{"compound": "(110)-oriented monoclinic MgGa2V3O8 surface", "space_group": "C2/m, #12", "system": "top layer V, then Ga, from the bulk band edges", "method": "HSE06 hybrid DFT", "E_vac − E_VBM [eV]": 4.67}
{"compound": "orthorhombic NaHg", "space_group": "Pmma, #51", "system": "under 4 GPa pressure, Pmma starting model", "method": "DFT (PBEsol)", "density of electronic states g(E) within roughly 0.4 eV on either side of the Fermi level [states/eV per atom]": 0.336}
{"compound": "trigonal AcHfIrO6", "space_group": "P312, #149", "method": "r2SCAN meta-GGA", "energy separation to the next valence band of the same spin [eV]": 0.30}
{"compound": "monoclinic Ba3U2O7", "space_group": "C2, #5", "method": "r²SCAN+U", "total magnetic moment per atom [μB per atom]": 0.33}
{"compound": "orthorhombic CTe2 (carbon ditelluride)", "space_group": "Cmce, #64", "method": "r²SCAN+D3(BJ)", "min. optical phonon freq. at Γ (imag. as negative) [1/cm]": 28.18}
{"compound": "tetragonal BaIr2Sn2", "space_group": "I4/mmm, #139", "system": "193Ir Mössbauer spectrum", "method": "r2SCAN meta-GGA", "isomeric shift of iridium referred to Ir metal [mm/s]": 0.85}
{"compound": "orthorhombic RbMn2Cl5", "space_group": "Cmcm, #63", "method": "r²SCAN+U+rVV10", "antiferromagnetic-to-paramagnetic transition temperature [K]": 29, "magnetic transition temperature from mean-field theory (MFT) [K]": 66, "Weiss constant θ [K]": -38}
{"compound": "monoclinic Ca2CuRh3O8", "space_group": "Cm, #8", "method": "r²SCAN+U", "total magnetic moment per atom [μB per atom]": 0.00}
{"compound": "Ca5Al2Bi6", "space_group": "Pbam", "system": "(120) surface, ending in Ca over CaBi", "method": "r²SCAN+rVV10", "work function φ [eV]": 3.52}
{"compound": "hexagonal Sc3Pd2Zn3", "space_group": "P-62m, #189", "method": "r2SCAN meta-GGA", "DOS(E_F) [per eV per atom]": 0.63}
{"compound": "triclinic Sc3Zr5Si3P5S32Cl2", "space_group": "P1, #1", "method": "r²SCAN+rVV10", "V/N [Å³ per atom]": 22.7}
{"compound": "monoclinic BiNbO4 (bismuth niobate)", "space_group": "C2/c, #15", "system": "holes", "method": "r²SCAN with spin–orbit coupling", "S at carrier concentration 1e+18 cm⁻³ and T = 900 K [μV K⁻¹]": 741, "S at carrier concentration 1e+19 cm⁻³ and T = 900 K [μV K⁻¹]": 542, "S at carrier concentration 1e+20 cm⁻³ and T = 900 K [μV K⁻¹]": 345, "S at carrier concentration 1e+21 cm⁻³ and T = 900 K [μV K⁻¹]": 155}